Calculated properties

AlMoW (Fmm2), lattice fixed to that of TiWAl; r2SCAN; resistivity at 300 K: 52.7 μΩ cm
BaOSb2Sc2 (P4/mmm); PBEsol+SOC; resistivity at 300 K: 51.0 μΩ cm
osbornite (NTi); r2SCAN; resistivity at 300 K: 16.6 μΩ cm [expt.: resistivity 21.7 μΩ cm (bulk)]
C6NbTa4Ti (P3m1); PBEsol; resistivity at 300 K: 18.7 μΩ cm
PtAg2Cu (Cmmm); r2SCAN; resistivity at 300 K: 3.8 μΩ cm
Al5Si (P-62m); PBEsol; resistivity at 300 K: 6.0 μΩ cm
CaNi4SiP2 (P4/mmm); r2SCAN; resistivity at 300 K: 19.6 μΩ cm
Au (Fm-3m); r2SCAN; resistivity at 300 K: 2.9 μΩ cm [expt.: resistivity 2.3 μΩ cm (bonding wire)]
Ca2Ge3Pt (P6/mmm); r2SCAN; resistivity at 300 K: 33.0 μΩ cm
Al3GeRu4 (Pmmm); r2SCAN; resistivity at 300 K: 8.2 μΩ cm
cubic perovskite BaNbO3; r2SCAN; resistivity at 300 K: 9.9 μΩ cm
CuAgSn (P4/nmm); r2SCAN; resistivity at 300 K: 9.0 μΩ cm
Ge2IrNi2Pd (P4mm); PBEsol; resistivity at 300 K: 37.0 μΩ cm
SrRh2As2 (I4/mmm); r2SCAN; resistivity at 300 K: 51.0 μΩ cm
GaLaSnY (Amm2); r2SCAN; resistivity at 300 K: 68.4 μΩ cm
C2GeSi2Sn (P3m1), +3.6% [1-100]/[11-20] shear strain; PBEsol (remark: doubtful: the k-mesh, or the interpolation on it, may be too coarse); resistivity at 300 K: 32.3 μΩ cm